DFT results

HfNa₂PbSe₄ in P2/m by SCAN+rVV10 -> unit cell volume 198.7 Å³, number of formula units Z 1
O₇Rb₂Sb₄ in P-1 by r2SCAN meta-GGA -> unit cell volume (26 atoms) 511.7 Å³
Cu2NiSn in Fm-3m by r2SCAN0 -> unit cell volume (16 atoms) 214.4 Å³
GeSi₅ in Pm by MACE-MPA-0 (machine-learned potential) -> unit cell volume (12 atoms) 250.4 Å³
BInN₃Sc in C2/m by DFT-LDA -> unit cell volume 280.6 Å³, number of formula units Z 4
FeW₃ in Fm-3m by DFT-LDA -> unit cell volume 229.3 Å³, number of formula units Z 4
ordered Cd₀.₄Hg₀.₄Zn₀.₂Se₀.₈S₀.₂ in Cm by r2SCAN meta-GGA -> unit cell volume (20 atoms) 541.2 Å³
Ag₂CuO₄Os in P2/m by GGA-PBEsol -> unit cell volume (Z = 1) 99.87 Å³
Ge₆Se₅Te in C2/m by r2SCAN meta-GGA -> unit cell volume (24 atoms) 567.8 Å³
PtRuW₂ in Pmm2 by GGA-PBEsol -> unit cell volume 59.12 Å³, number of atoms in the cell 4
ordered GaSb₀.₇₅P₀.₂₅ in P-43m by GGA-PBEsol -> unit cell volume 209.8 Å³, number of atoms in the cell 8, volume per atom 26.23 Å³
BaO₆PbZr₂ in Pm by DFT-LDA -> unit cell volume 143.1 Å³, number of atoms in the cell 10, volume per atom 14.31 Å³
Ga2Al2As3Sb in Cmm2 by GGA-PBEsol -> unit cell volume 388.5 Å³, number of formula units Z 2
Ca₂Fe₃NdO₇ in Pmm2 by PBE+U -> unit cell volume (26 atoms) 351.5 Å³
BeB2 in P63mc by r2SCAN meta-GGA -> unit cell volume (6 atoms) 39.18 Å³, volume per atom 6.530 Å³
Co₄Ge₆Mg in I-42m by r2SCAN meta-GGA -> unit cell volume (Z = 2) 320.3 Å³